HSE06+SOC run on HgZnS2 in P-4m2 finished: σ_a/τ (undoped, 900 K) = 0.00043 ×10¹⁸ per Ω m s, undoped electrical conductivity over relaxation time along the c axis at 900 K = 0.00039 ×10¹⁸ per Ω m s
r2SCAN+SOC run on ZnGeAsP in No. 24 (remark: The undoped crystal's own electrons and holes change the coefficient by 10 μV/K or more up to 10¹⁸ per cm³ at 900 K, and the second set's often at heavier doping and lower temperature too. Those values hang on the gap, and on giving electrons and holes the same relaxation time. r2SCAN usually makes a gap too narrow. HSE06 gives these bands a gap of 1.60 eV) finished: σ_a/τ (undoped, 600 K) = 0.00010 ×10¹⁸ per Ω m s, σ_a/τ (undoped, 900 K) = 0.0095 ×10¹⁸ per Ω m s, intrinsic σ/τ along b at 600 K = 0.00010 ×10¹⁸ per Ω m s, intrinsic σ/τ along b at 900 K = 0.0093 ×10¹⁸ per Ω m s, undoped electrical conductivity over relaxation time along the c axis at 600 K = 0.00010 ×10¹⁸ per Ω m s, undoped electrical conductivity over relaxation time along the c axis at 900 K = 0.0096 ×10¹⁸ per Ω m s